{"formula": "Mn3AlC", "sg": "No. 221", "xc": "r2SCAN", "volume of the conventional unit cell (Z = 1) [Å³]": 62.00}
{"formula": "KPd5Pb3", "sg": "No. 123", "xc": "r2SCAN", "unit-cell volume [Å³]": 201.7, "number of atoms in the cell": 9}
{"formula": "Ag2CuAl2", "sg": "I4mm", "xc": "PBEsol", "unit cell volume (10 atoms) [Å³]": 151.6, "volume per atom [Å³]": 15.16}
{"formula": "BaBrI", "sg": "No. 189", "xc": "r²SCAN-L", "volume of the conventional unit cell [Å³]": 334.7, "number of formula units Z": 3}
{"formula": "HfGa3", "sg": "No. 69", "xc": "r²SCAN+SOC", "unit-cell volume [Å³]": 268.3, "number of formula units Z": 4}
{"formula": "Ca3Sn", "sg": "No. 221", "xc": "PET-OMat-S (machine-learned potential)", "unit cell volume (4 atoms) [Å³]": 127.3}
{"formula": "1T-PtSe2", "sg": "P-3m1", "xc": "PET-OMAD-S (machine-learned potential)", "volume of the conventional unit cell (Z = 1) [Å³]": 59.42, "volume per atom [Å³]": 19.81}
{"formula": "Li2CuUS4", "sg": "No. 10", "xc": "r2SCAN", "unit cell volume (Z = 1) [Å³]": 147.8, "volume per atom [Å³]": 18.47}
{"formula": "Bi2S2Se", "sg": "R-3m", "xc": "rev-vdW-DF2", "unit cell volume (hexagonal axes, 15 atoms) [Å³]": 412.8}
{"formula": "titanium tin carbide MAX phase", "sg": "No. 194", "xc": "optB86b-vdW", "conventional cell volume [Å³]": 118.0, "number of atoms in the cell": 8}
{"formula": "KFeO2", "sg": "I-42d", "xc": "HSE06", "cell volume (Z = 4) [Å³]": 254.7}
{"formula": "Ti3B2", "sg": "P4/mbm", "xc": "LDA", "unit cell volume (Z = 2) [Å³]": 111.7}
{"formula": "spinel cobalt(II,III) oxide", "xc": "PBE0", "volume of the unit cell (56 atoms) [Å³]": 522.5, "volume per atom [Å³]": 9.330}
{"formula": "Fe3Co2Ni", "sg": "No. 65", "xc": "MEAM (force field)", "remark": "doubtful: it relaxed to a cell whose proportions differ from the given one's by over 8%", "volume of the unit cell (12 atoms) [Å³]": 139.4}
{"formula": "Ca3NP", "sg": "P63/mmc", "xc": "PET-MAD-S 1.6 (machine-learned potential)", "unit cell volume [Å³]": 211.6, "number of formula units Z": 2}
{"formula": "HfAu2", "sg": "No. 139", "xc": "vdW-DF3-opt2", "conventional cell volume (Z = 2) [Å³]": 109.6, "volume per atom [Å³]": 18.26}
{"formula": "Zr2SbSe2", "sg": "No. 166", "xc": "r²SCAN+rVV10", "cell volume V (hexagonal axes) [Å³]": 381.9, "number of atoms in the cell": 15, "volume per atom [Å³]": 25.46}
{"formula": "Th8Mo4O15(O2)(PO4)8", "sg": "P1", "xc": "r²SCAN+U", "unit cell volume [Å³]": 1308, "number of formula units Z": 1}
{"formula": "AlGa3Sn4Se4", "sg": "No. 6", "xc": "r²SCAN+rVV10", "volume of the unit cell [Å³]": 336.8, "number of formula units Z": 1}
{"formula": "CsNbS3", "sg": "No. 11", "xc": "r²SCAN+rVV10", "unit cell volume [Å³]": 287.9, "number of formula units Z": 2}
{"formula": "CoCu3C6N6", "sg": "No. 162", "xc": "PBEsol", "remark": "doubtful: two programs disagree under PBEsol", "volume of the unit cell [Å³]": 250.7, "number of atoms in the cell": 16}
{"formula": "Li4GeS4 (lithium thiogermanate)", "sg": "No. 63", "xc": "vdW-DF", "cell volume (36 atoms) [Å³]": 723.7}
{"formula": "K2Pb2Si2O7", "sg": "No. 164", "xc": "r2SCAN", "conventional cell volume [Å³]": 211.4, "number of formula units Z": 1}
{"formula": "Li2PbWO6", "sg": "No. 83", "xc": "PBEsol", "volume of the conventional unit cell (Z = 1) [Å³]": 120.0, "volume per atom [Å³]": 12.00}
{"formula": "Y2Cr2CSi2", "sg": "No. 12", "xc": "PBEsol", "unit cell volume [Å³]": 217.3, "number of formula units Z": 2}
{"formula": "CoAl2", "sg": "Cmcm", "xc": "PET-OMat-S (machine-learned potential)", "volume of the conventional unit cell (Z = 4) [Å³]": 155.9}
{"formula": "CaFeCoP2", "sg": "No. 119", "xc": "PBE", "unit cell volume (Z = 2) [Å³]": 143.2, "volume per atom [Å³]": 14.32}
{"formula": "TlCa6La5Ga18O6S36", "sg": "No. 1", "xc": "HSE06", "volume of the conventional unit cell [Å³]": 1588, "number of formula units Z": 1, "volume per atom [Å³]": 22.06}
{"formula": "InGaO3", "sg": "No. 148", "xc": "PBEsol", "volume of the conventional unit cell (hexagonal axes) [Å³]": 335.9, "number of atoms in the cell": 30}
{"formula": "DySm2Co2P2", "sg": "No. 57", "xc": "PBE", "cell volume [Å³]": 519.4, "number of atoms in the cell": 28, "volume per atom [Å³]": 18.55}
{"formula": "Ba5SnGe2", "sg": "No. 140", "xc": "r2SCAN", "conventional cell volume (32 atoms) [Å³]": 1287}
{"formula": "BaAl2O4 (barium aluminate)", "sg": "No. 11", "xc": "PBEsol", "cell volume [Å³]": 166.9, "number of formula units Z": 2, "volume per atom [Å³]": 11.92}